Calculated properties

a-Ni5WB4
functional: DFT-r2SCAN
remark: a learned potential made the glass; this method failed its lab check
total thermal conductivity (100 K): 1.83 W/(m K)
total thermal conductivity (150 K): 2.61 W/(m K)
total thermal conductivity (200 K): 3.33 W/(m K)
total thermal conductivity (250 K): 4.03 W/(m K)
total thermal conductivity (400 K): 6.14 W/(m K)
total thermal conductivity (500 K): 7.55 W/(m K)

Ta4P metallic glass
functional: DFT-r2SCAN
remark: a learned potential made the glass; this method failed its lab check
total thermal conductivity (600 K): 8.67 W/(m K)

W-Zr-B metallic glass (24 at.% Zr and 16 at.% B, balance W)
functional: DFT-r2SCAN
remark: a learned potential made the glass; this method failed its lab check
total thermal conductivity (600 K): 9.44 W/(m K)